AlCu in P2_12_12_1
functional: r2SCAN
unit cell volume (Z = 8): 213.1 Å³

TaON (tantalum oxide nitride) in Pmn2_1
functional: r2SCAN
unit cell volume (6 atoms): 70.86 Å³